Computed values

* orthorhombic lead tetraborate [Pmn21], Pb interstitial: r²SCAN with HSE06 band edges (remark: further charges may be stable) ε(4+/2+) − Ev 0.92 eV, Ec − ε(4+/2+) 4.70 eV, ε(2+/1+) − Ev 3.58 eV, Ec − ε(2+/1+) 2.04 eV, ε(1+/0) − Ev 4.01 eV, Ec − ε(1+/0) 1.61 eV
* HgGa4As4Se [R3m], As vacancy, site 3a at 0 0 0.05: r²SCAN+rVV10 with HSE06 band edges (remark: further charges may be stable) ε(1+/0) − Ev 0.31 eV, Ec − ε(1+/0) 0.68 eV, ε(0/1-) − Ev 0.57 eV, Ec − ε(0/1-) 0.41 eV
* tetragonal BaHfN2 (barium hafnium nitride) [P4/nmm], vanadium on the Hf site: HSE06 hybrid DFT ε(1+/0) − Ev 1.05 eV, Ec − ε(1+/0) 1.24 eV
* wurtzite ZnS [P63mc], interstitial H: r²SCAN with HSE06 band edges ε(1+/1-) − Ev 2.15 eV, Ec − ε(1+/1-) 1.29 eV
* cuspidine (Ca4Si2O7F2), antisite F on the O sublattice, 4e site (0.3, 0.54, 0.84): r²SCAN with HSE06 band edges ε(1+/1-) − Ev 5.02 eV, Ec − ε(1+/1-) 1.43 eV
* alpha-TiNBr [Pmmn], interstitial Br: r²SCAN+rVV10 with HSE06 band edges ε(1+/1-) − Ev 1.09 eV, Ec − ε(1+/1-) 0.51 eV
* tetragonal ordered MgSe0.2S0.8 [I4/mmm], Fe on the Mg site, Wyckoff position 2a (0, 0, 0): HSE06 hybrid DFT ε(1+/0) − Ev 0.74 eV, Ec − ε(1+/0) 2.77 eV, ε(0/1-) − Ev 3.18 eV, Ec − ε(0/1-) 0.34 eV
* scheelite-type strontium chromate(VI), Y on the Sr site: HSE06 hybrid DFT (remark: further charges may be stable) ε(1+/0) − Ev 2.96 eV, Ec − ε(1+/0) 0.89 eV